DFT results

With DFT (r2SCAN), we obtain for Co₂Ta₃Ti (Fmm2) an electrons per atom (filled shells, Ti 3d) of 2.9, a band centre from the Fermi level (filled shells, Ti 3d) of -1.64 eV, an electrons per atom (filled shells, Ta 5d) of 4.1, a band centre from the Fermi level (filled shells, Ta 5d) of -2.18 eV, an electrons per atom (filled shells, Co 3d) of 7.9 and a band centre from the Fermi level (filled shells, Co 3d) of -2.16 eV.
Calculations on Ga₃AgCu₄Y₂ (P4̄m2) with DFT (r2SCAN) yield an electrons per atom (filled shells, Y 4d) of 2.0, a band centre from the Fermi level (filled shells, Y 4d) of -2.31 eV, an electrons per atom (filled shells, Cu 3d) of 9.7, a band centre from the Fermi level (filled shells, Cu 3d) of -3.27 eV, an electrons per atom (filled shells, Ag 4d) of 9.8 and a band centre from the Fermi level (filled shells, Ag 4d) of -5.29 eV.
With DFT (r2SCAN), we obtain for Au₄CuMg₂ (I4/mmm) an electrons per atom (filled shells, Cu 3d) of 9.8, a band centre from the Fermi level (filled shells, Cu 3d) of -2.82 eV, an electrons per atom (filled shells, Au 5d) of 9.8 and a band centre from the Fermi level (filled shells, Au 5d) of -4.92 eV.
With r²SCAN+rVV10, we obtain for MgYSb (I4/mmm) an electrons per atom (filled shells, Y 4d) of 2.4, a band centre from the Fermi level (filled shells, Y 4d) of -2.45 eV, an electrons per atom (filled shells, Sb 5s) of 1.6, a band centre from the Fermi level (filled shells, Sb 5s) of -10.43 eV, an electrons per atom (filled shells, Sb 5p) of 4.2 and a band centre from the Fermi level (filled shells, Sb 5p) of -3.63 eV.
With r²SCAN+rVV10, we obtain for C₁₃H₂₁Cl₂FN₂Pd (P1̄) an electrons per atom (filled shells, C 2p) of 2.9, a band centre from the valence band top (filled shells, C 2p) of -5.46 eV, an electrons per atom (filled shells, Cl 3p) of 5.1, a band centre from the valence band top (filled shells, Cl 3p) of -3.75 eV, an electrons per atom (filled shells, F 2p) of 5.7 and a band centre from the valence band top (filled shells, F 2p) of -2.60 eV.
Calculations on PtS₄F (P1̄) with r²SCAN+rVV10 yield an electrons per atom (filled shells, Pt 5d) of 8.6, a band centre from the valence band top (filled shells, Pt 5d) of -2.74 eV, an electrons per atom (filled shells, S 3p) of 3.8, a band centre from the valence band top (filled shells, S 3p) of -3.96 eV, an electrons per atom (filled shells, F 2p) of 5.2 and a band centre from the valence band top (filled shells, F 2p) of -5.86 eV.
With DFT (r2SCAN), we obtain for ordered V₂W₀.₅Mo₂.₅ (P4/mmm) an electrons per atom (filled shells, V 3d) of 3.9, a band centre from the Fermi level (filled shells, V 3d) of -1.65 eV, an electrons per atom (filled shells, W 5d) of 4.9, a band centre from the Fermi level (filled shells, W 5d) of -2.86 eV, an electrons per atom (filled shells, Mo 4d) of 5.3 and a band centre from the Fermi level (filled shells, Mo 4d) of -2.29 eV.
Calculations on Ga₃Pt₅Ba (Cmcm) with DFT (r2SCAN) yield an electrons per atom (filled shells, Ba 5p) of 5.9, a band centre from the Fermi level (filled shells, Ba 5p) of -13.39 eV, an electrons per atom (filled shells, Pt 5d) of 9.0, a band centre from the Fermi level (filled shells, Pt 5d) of -3.25 eV, an electrons per atom (filled shells, Ga 4s) of 1.3 and a band centre from the Fermi level (filled shells, Ga 4s) of -7.00 eV.